DFT results

CdSnSeTe (R3m) / DFT (PBE) / volume of the unit cell (hexagonal axes, Z = 3) 342.1 Å³ / volume per atom 28.51 Å³
BaLu2O4 (Pnma) / DFT (r2SCAN) / cell volume (Z = 4) 417.8 Å³ / volume per atom 14.92 Å³
NbP (Fm-3m) / r2SCAN+rVV10 / unit cell volume (8 atoms) 129.2 Å³
Na4Y2ScInTe8 (C2/m) / MACE-MPA-0 (machine-learned potential) / cell volume 1005 Å³ / number of atoms in the cell 32
BiMnO2F (Cm) / r2SCAN+rVV10 / unit cell volume 296.4 Å³ / number of atoms in the cell 20
Ba3Ni3Ga8 (Immm) / DFT (r2SCAN) / volume of the conventional unit cell 597.2 Å³ / number of formula units Z 2
GaAlSb2 (I-42d) / mBEEF / unit-cell volume 465.5 Å³ / number of formula units Z 4
Z-phase TaCrN / OFR2 / unit cell volume 65.67 Å³ / number of atoms in the cell 6
Y6Pb3O2 (I4/mmm) / DFT (PBEsol) / cell volume 528.7 Å³ / number of atoms in the cell 22
Ag2GeSTe2 (P3m1) / DFT (r2SCAN) / volume of the unit cell (6 atoms) 136.6 Å³ / volume per atom 22.77 Å³
In5As2Sb3 (I-4m2) / DFT (PBE) / conventional cell volume 673.4 Å³ / number of atoms in the cell 20
Sr2SnSe3 (C2/c) / r2SCAN+rVV10 / unit cell volume (Z = 4) 711.4 Å³ / volume per atom 29.64 Å³
FeMn2F10 (Pc) / PBE+U / volume of the conventional unit cell (Z = 2) 361.1 Å³ / volume per atom 13.89 Å³
BaAuSi (P-6m2) / DFT (PBEsol) / cell volume 78.74 Å³ / number of atoms in the cell 3
KBa4Bi3O (I4/mcm) / r2SCAN+rVV10 / unit cell volume (Z = 4) 1349 Å³ / volume per atom 37.47 Å³
TaSe2 (R-3m) / r2SCAN+D3(BJ) / cell volume (hexagonal axes, Z = 3) 202.0 Å³
rock-salt LaSb (Fm-3m) / DFT (PBE) / unit-cell volume (Z = 4) 280.5 Å³
Mo26Sb (Im-3m) / DFT-LDA / cell volume V (Z = 2) 820.8 Å³
CaSnTeO6 (P312) / DFT (PBEsol) / unit-cell volume (Z = 1) 121.0 Å³ / volume per atom 13.45 Å³
Li2SnSTe2 (P3m1) / hybrid DFT (HSE06) / volume of the unit cell 141.8 Å³ / number of atoms in the cell 6
CdZn3O4 (P4/mmm) / DFT (r2SCAN) / unit-cell volume 85.50 Å³ / number of formula units Z 1
RhCo3P (Pm-3m) / DFT (r2SCAN) / volume of the conventional unit cell 68.21 Å³ / number of formula units Z 1 / volume per atom 13.64 Å³
TlCaRhI6 (P312) / hybrid DFT (HSE06) / cell volume V 378.1 Å³ / number of formula units Z 1
Ti3Ni4 (I4/mmm) / BEEF-vdW / unit cell volume (14 atoms) 186.1 Å³